DFT results

When CePa2O7 (space group Immm) is calculated with r2SCAN+rVV10, the unit-cell volume (20 atoms) is 237.8 Å³.
We ran PBEsol on monoclinic TiTaSi4 (space group P2/c) and found that its unit cell volume is 169.1 Å³, its number of atoms in the cell is 12 and its volume per atom is 14.09 Å³.
We ran r2SCANh on orthorhombic LiCaSb (space group Pnma) and found that its cell volume V (12 atoms) is 294.6 Å³.
When tetragonal scheelite BiVO4 is calculated with B3LYP, the cell volume is 313.7 Å³ and the number of atoms in the cell is 24.
When cubic PuRh2 (space group Fd-3m) is calculated with PBEsol, the volume of the unit cell is 406.9 Å³ and the number of formula units Z is 8.
When RbCdInBr6 (space group P312) is calculated with PBEsol+D3(BJ) (remark: doubtful: it relaxed to a cell whose proportions differ from the given one's by over 8%), the unit cell volume (Z = 1) is 299.1 Å³.
We ran r2SCAN on trigonal SnNi2Se3 (space group P-3m1) and found that its unit cell volume is 228.9 Å³, its number of atoms in the cell is 12 and its volume per atom is 19.08 Å³.
When tetragonal SrZnO2 (space group P4/mmm) is calculated with MS-PBEl, the cell volume is 57.39 Å³ and the number of atoms in the cell is 4.
We ran AM05 on trigonal RbAu3Se2 (space group P-3m1) and found that its unit cell volume (6 atoms) is 182.5 Å³.
We ran MACE-MPA-0 (machine-learned potential) on monoclinic NaAlSe2 (space group C2) and found that its cell volume V (16 atoms) is 588.3 Å³.
When orthorhombic MgCoIn (space group Pmmm) is calculated with r2SCAN, the cell volume (3 atoms) is 57.42 Å³.
When trigonal RbGa5SnP6 (space group P3m1) is calculated with HSE06, the unit cell volume (13 atoms) is 295.0 Å³ and the volume per atom is 22.69 Å³.